1. PbCu2(SeO3)2Br2 [Cmcm]: DFT (r2SCAN) cell volume per atom 17.9 Å³/atom